| Compound | Space group | System | Method | Remark | Result |
|---|---|---|---|---|---|
| orthorhombic Sc2Te | Pnma | T = 600 K | r²SCAN | metallic, and in good metals electrons carry most of the heat; the lattice part leaves out scattering by electrons, so may be too high | κL along a 0.89 W m⁻¹ K⁻¹; lattice thermal conductivity κl in the b direction 1.4 W m⁻¹ K⁻¹; κL,c 1.2 W m⁻¹ K⁻¹ |
| monolayer HfS3 stacked on monolayer HfS2 | - | - | r²SCAN+rVV10 with HSE06 band edges | - | conduction band offset (HfS3 relative to HfS2) 0.231 eV |
| trigonal Pb2(BO3)Br | P321 | - | r²SCAN | - | energy above the hull (EAH) 0.0 meV/atom; cohesive energy of the solid 4.88 eV/atom; density ρ 6.27 g/cm³; formation enthalpy with spin-orbit coupling -1.701 eV/atom |
| ScMg2Pt9 | P4/mmm | - | r²SCAN | - | shear elastic modulus 90.6 GPa; Young's modulus (Y) 238 GPa; Poisson coefficient 0.31; density ρ 16.7 g/cm³; hydrostatic bulk modulus 210 GPa; universal anisotropy index A^U 0.42 |
| hexagonal Y2Pt3Al | P63/mmc | - | r²SCAN | - | real part of the dielectric function at 633 nm -3.2; ε″(633 nm) 20 |
| rhombohedral NbWS4 | R-3m | periodic 1/1 multilayer | r²SCAN+D3(BJ) | - | E_form -0.94 eV/atom |
| monoclinic NaTlMnCl4 | P21/m | - | r²SCAN+U+rVV10 | - | zz component of the Mn electric-field-gradient tensor in its principal axis system -1.85 ×10²¹ V/m²; EFG asymmetry parameter η at the Mn site 0.98; absolute value of eQV_zz/h at the manganese nucleus 14.8 MHz; highest nuclear quadrupole resonance frequency of manganese 3.93 MHz |
| MgCuZn | Imma | spin-orbit: if heavy | r²SCAN | - | minimum over directions of the phonon-limited resistivity ρ at 300 K (r2SCAN, with SOC correction if any) 4.83 μΩ cm; resistivity anisotropy ρ_max/ρ_min (r2SCAN, with any spin-orbit correction) 1.16; phonon contribution to the resistivity at 77 K from Ziman's formula with the r2SCAN functional and any spin-orbit coupling (SOC) correction 0.76 μΩ cm; relative increase in electron-phonon resistivity with temperature at 300 K in r²SCAN (spin-orbit correction included, if any) 0.366 % per K; Drude relaxation time at 300 K (r2SCAN, with any spin-orbit correction) 22.0 fs; Drude plasma frequency from r2SCAN, SOC-corrected where applicable 6.56 eV |
| Sr3Ca | Imm2 | - | r²SCAN | - | calculated bandgap energy 0.00 eV |
| trigonal SrInGaF6 | P312 | - | r²SCAN | - | conduction-band density-of-states effective mass 0.83 m₀; NC (300 K) 1.9e+19 cm^-3; energy separation to the next conduction band 1.27 eV; hole effective mass mp* 1.9 m₀; mdh* 2.8 m₀; hole effective density of states (Nv) at 300 K 1.2e+20 cm^-3 |
| hexagonal LaTiGe3 | P63/mmc | holes | r²SCAN + spin-orbit coupling | The undoped crystal's own electrons and holes change the coefficient by 10 μV/K or more up to 10²¹ per cm³ at 300 K, up to 10²¹ at 600 K and up to 10²¹ at 900 K, and the second set's often at heavier doping and lower temperature too. Those values, of which some even have their sign reversed, hang on the overlap, and on giving electrons and holes the same relaxation time. HSE06 gives these bands no gap | highest power factor normalised by the relaxation time at 300 K 0.0020 ×10¹⁰ W/(m K² s) |
| orthorhombic BaSrMnSe3 | Pnma | - | r²SCAN+rVV10 | - | zz component of the Ba electric-field-gradient tensor in its principal axis system -4.62 ×10²¹ V/m²; EFG asymmetry parameter η at the Ba site 0.24; absolute value of eQV_zz/h at the barium nucleus 26.4 MHz; highest nuclear quadrupole resonance frequency of barium 13.3 MHz; zz component of the Sr electric-field-gradient tensor in its principal axis system 2.52 ×10²¹ V/m²; EFG asymmetry parameter η at the Sr site 0.99 |